Calculated properties

r2SCAN+rVV10 run on C₈H₅CuN₂O₂ (P2₁/c, monoclinic) finished: volume = 9.3 Å3/atom
r2SCAN run on Zn₄Pd₂Hf₃ (C2/m, monoclinic) finished: C_abs/V of a small sphere in water (400–700 nm) = 14 μm²/μm³, C_abs/V of a small sphere in water (700–1350 nm) = 4.9 μm²/μm³
r2SCAN run on CuBaS₂ (P4/nmm, tetragonal) finished: ρ × λ (worst axis) = 69.5 ×10⁻¹⁶ Ω m²
r2SCAN run on MgTi3N (Pm-3m) finished: one-dimensional rms displacement of Mg atoms at 298 K = 0.075 Å, one-dimensional rms displacement of Ti atoms at 298 K = 0.072 Å, one-dimensional rms displacement of N atoms at 298 K = 0.069 Å
SevenNet-l3i5 (machine-learned potential) run on Ti3MoCN3 (Pmm2) finished: enthalpy of formation = -1.22 eV/atom
HSE06+SOC run on CuHg2BS4 (I-4) finished: intrinsic Seebeck coefficient along the a axis at 900 K = -524 μV/K, Seebeck coefficient Sc of the undoped material at 900 K = -323 μV/K
r2SCAN run on ThSc₂CsAsTe₃ (P3̄m1, trigonal) finished: density ρ = 6.08 g/cm3, decomposition energy ΔEd (compound minus competing phases) = 36 meV atom⁻¹, atomisation energy per atom = 4.49 eV/atom, electronic DOS g(EF) = 0.35 per eV per atom
r2SCAN with HSE06 band edges run on WMg₃O₆ (R3̄, rhombohedral), C incorporated on the O sublattice, frac. coords [0.02, 0.19, 0.89], Wyckoff symbol 18f (remark: further charges may be stable) finished: ZPL energy for hole capture by the +1 charge state = 2.88 eV, relaxation energy E_rel (hole capture, initial charge +1) = 1.25 eV, mean energy of the phonons coupled to hole capture by a centre of charge +1 = 91 meV, S (Huang–Rhys, lower bound) for h⁺ capture at q = +1 = 13.7, luminescence peak if a centre of charge +1 captures a hole radiatively = 1.63 eV
HSE06+SOC run on Ca3AlAs3 (Pnma) finished: thermoelectric power of the undoped crystal at 600 K = -507 μV/K, thermoelectric power of the undoped crystal at 900 K = -447 μV/K
r2SCAN+rVV10 run on NaBaBi (P-62m), at 300 K finished: lattice thermal conductivity κL = 2.0 W/m-K, lattice thermal conductivity without isotope scattering = 2.0 W/m-K, lattice contribution to the thermal conductivity with 100 nm grains = 1.4 W/m-K, phonon thermal diffusivity = 1.8 mm²/s, isochoric volumetric heat capacity = 1.11 MJ/(m³ K), heat-capacity-weighted phonon–phonon linewidth in per cent of frequency = 1.5
HSE06 run on YCu3Ni4O12 (Im-3) finished: calculated single-spin-channel band gap = 2.83 eV
vdW-DF-cx run on PbPt₄ (I4/m, tetragonal) finished: lowest q = 0 optical phonon frequency ν_opt (minus sign if imaginary) = 69.50 cm^-1
r2SCAN run on Ir₄CoV₅ (P4/mmm, tetragonal) finished: net magnetic moment μ = 0.19 Bohr magnetons per atom
r2SCAN run on Bi₂TeO₆ (P2₁/c, monoclinic), 300 K finished: median mean free path of heat-carrying phonons = 30 nm, median velocity of the phonons responsible for heat conduction = 1.8 km/s, median relaxation time τ of the heat carriers = 14 ps
r2SCAN run on Hf5Al2C3 (R-3m) finished: electronic density of states near the Fermi level (within about 0.2 eV) = 0.224 states/eV per atom
LDA run on ZrHf₂S₃Se₃ (P3m1, trigonal), under 1 GPa pressure finished: volume = 21.5 Å3/atom
HSE06 run on PaHo₂K₂S₆ (C2/m, monoclinic) (remark: 4f levels left out) finished: calculated minimum direct band gap = 1.97 eV
r2SCAN+SOC run on WTb₃B₇ (Cmcm, orthorhombic) (remark: The undoped crystal's own electrons and holes change the coefficient by 10 μV/K or more up to 10²¹ per cm³ at 300 K, up to 10²¹ at 600 K and up to 10²¹ at 900 K, and the second set's often at heavier doping and lower temperature too. Those values, of which some even have their sign reversed, hang on the overlap, and on giving electrons and holes the same relaxation time. r2SCAN can close a real gap. In the DFT code and without spin-orbit coupling, HSE06 gives these bands no gap) finished: undoped Seebeck coefficient at 300 K in the density-of-states scattering model = -6 μV/K, undoped Seebeck coefficient at 600 K in the density-of-states scattering model = -4 μV/K, undoped Seebeck coefficient at 900 K in the density-of-states scattering model = -6 μV/K
PBEsol run on CaO₂ (Cmcm, orthorhombic), -3% equibiaxial strain in (001) (remark: without LO-TO splitting) finished: highest phonon wavenumber at q = 0 (without LO–TO splitting) = 925 cm^-1
r2SCAN run on Ag₂Pd₆Mg (P4₂/mnm, tetragonal) finished: volume = 15.5 Å3/atom
PET-MAD-S 1.6 (machine-learned potential) run on PbSi3Ge4 (R3m), -2.25% biaxial strain in the (0001) plane finished: lowest q = 0 optical phonon frequency ν_opt (minus sign if imaginary) = 32.94 cm^-1
r2SCAN run on AlGa₂Pt₄Mg (R3̄m, rhombohedral) finished: ε′(633 nm) = -6.5, Im(ε) at 633 nm = 10
GLLB-SC run on HgF₂ (Pnma, orthorhombic) finished: average electron effective mass = 0.32 m_e
r2SCAN run on PmHg2Te (Cmcm) finished: line resistivity at 8 nm linewidth and 300 K (square cross-section, r2SCAN) = 52.8 μΩ·cm